r2SCAN gives rosiaite-type calcium metaantimonate a unit cell volume of 120.6 Å³ and a number of formula units Z of 1.

PBEsol predicts that Dy2SbO2 (I4/mmm) has a unit cell volume of 189.8 Å³ and a number of atoms in the cell of 10.

MACE-MPA-0 (machine-learned potential) predicts that CoV3 (Pm-3n) has a unit cell volume of 98.93 Å³ and a number of formula units Z of 2.

r2SCAN gives AgCl4HgLi (Imma) a unit cell volume (Z = 4) of 665.6 Å³ and a volume per atom of 23.77 Å³.

r2SCAN predicts that AlHfMn4 (F-43m) has a unit cell volume of 344.4 Å³ and a number of atoms in the cell of 24.

EAM (force field) gives cubic titanium trialuminide a unit cell volume (4 atoms) of 66.45 Å³.

PBEsol gives CuF6KNaRb (F-43m) a unit cell volume (Z = 4) of 575.4 Å³ and a volume per atom of 14.38 Å³.

HSE06 predicts that CuF6In (P4_2nm) has a unit cell volume of 215.0 Å³ and a number of formula units Z of 2.